First-principles data

[r²SCAN] Cs2MgCl4 (space group I4/mmm): conventional cell volume = 441.6 Å³, number of formula units Z = 2
[r²SCAN] MgZrPdAg (space group F-43m): conventional cell volume (Z = 4) = 290.0 Å³, volume per atom = 18.12 Å³
[r²SCAN+rVV10] Ba5YS6 (space group C2/m): conventional cell volume (24 atoms) = 720.2 Å³, volume per atom = 30.01 Å³
[r²SCAN] Y2IrGa3 (space group Cm): conventional cell volume = 236.6 Å³, number of formula units Z = 2
[MACE-MPA-0 (machine-learned potential)] Fe6CoGe (space group C2/m): conventional cell volume = 190.8 Å³, number of formula units Z = 2
[PET-OMAD-S (machine-learned potential)] ZrVSi4 (space group F222): conventional cell volume = 345.7 Å³, number of atoms in the cell = 24
[r²SCAN+rVV10] GeTeCl (space group P-1): conventional cell volume = 171.1 Å³, number of formula units Z = 2
[PBE+rVV10L] HfSnSe4 (space group P4/mmm): conventional cell volume (Z = 1) = 148.6 Å³, volume per atom = 24.77 Å³
[PBE] Ag9NiSn3 (space group P31m): conventional cell volume = 491.9 Å³, number of formula units Z = 2, volume per atom = 18.92 Å³
[r²SCAN] Lu3Zr3Ni2 (space group Amm2): conventional cell volume = 348.3 Å³, number of formula units Z = 2
[PBEsol] Ba2CdTe2F2 (space group P-4m2): conventional cell volume = 191.9 Å³, number of atoms in the cell = 7, volume per atom = 27.41 Å³
[PBEsol] TiPtSi4 (space group Amm2): conventional cell volume (12 atoms) = 169.2 Å³
[r²SCAN] Hf5Ti2CuAl (space group Cmmm): conventional cell volume (36 atoms) = 690.5 Å³
[HSE06] MgSnFeF6 (space group C2): conventional cell volume = 259.7 Å³, number of atoms in the cell = 18
[r²SCAN+rVV10] AgNpH2Cl8 (space group P-1): conventional cell volume (12 atoms) = 289.3 Å³, volume per atom = 24.11 Å³
[r²SCAN] Rb6Na2Sb2S9 (space group P-3m1): conventional cell volume (Z = 1) = 743.5 Å³
[r²SCAN] Cu3NbS2Te2 (space group Cmm2): conventional cell volume = 375.7 Å³, number of atoms in the cell = 16
[rev-vdW-DF2] BiAs2InSe2Te4 (space group Pm): conventional cell volume (20 atoms) = 579.5 Å³, volume per atom = 28.98 Å³
[r²SCAN+U+rVV10] KMn2VCl8 (space group C2/m): conventional cell volume (Z = 2) = 601.0 Å³
[r²SCAN] ScAgSeTe (space group R-3m): conventional cell volume (hexagonal axes, 24 atoms) = 596.5 Å³
[SevenNet-l3i5 (machine-learned potential)] ZrNb4TaGe4 (space group P4/m): conventional cell volume = 174.5 Å³, number of formula units Z = 1
[PET-OMAD-S (machine-learned potential)] Y2Ga2AlN5 (space group I-4m2): conventional cell volume (Z = 2) = 270.7 Å³
[HSE06] RbHgBiBr6 (space group P312): conventional cell volume = 361.6 Å³, number of atoms in the cell = 9
[PBE+U] octalithium plumbate (space group R-3): conventional cell volume (hexagonal axes, Z = 3) = 442.5 Å³
[r²SCAN] Ta2RhAu3 (space group Pm): conventional cell volume = 99.82 Å³, number of formula units Z = 1
[PBEsol] Hf4InGa (space group C2/m): conventional cell volume = 241.1 Å³, number of atoms in the cell = 12
[r²SCAN] NbNiRhCu (space group I-4m2): conventional cell volume = 106.4 Å³, number of formula units Z = 2, volume per atom = 13.30 Å³
[PBE] Rb2AuAs (space group Cmcm): conventional cell volume (Z = 4) = 552.5 Å³, volume per atom = 34.53 Å³
[PBEsol] hafnium phosphide (space group P-6m2): conventional cell volume (2 atoms) = 35.70 Å³
[rVV10] boron monoselenide (space group Fmm2): conventional cell volume = 269.0 Å³, number of formula units Z = 8
[SevenNet-l3i5 (machine-learned potential)] NiRhCu8 (space group P2/m): conventional cell volume = 120.1 Å³, number of formula units Z = 1, volume per atom = 12.01 Å³
[r²SCAN+U] CrReO4 (space group C2/m): conventional cell volume = 246.7 Å³, number of atoms in the cell = 24, volume per atom = 10.28 Å³